When CrSi2-type WAl<sub>2</sub> (P6<sub>2</sub>22, no. 180) is calculated with r2SCAN meta-GGA, the unit-cell volume is 136.7 Å³ and the number of atoms in the cell is 9. We ran HISS on Fe<sub>6</sub>ZnSi (P4/mmm, no. 123) and found that its volume of the unit cell is 101.9 Å³ and its number of formula units Z is 1.